With DFT (PBEsol), we obtain for PtAl3 (P63/mmc) a volume per atom of 15.8 Å3/atom.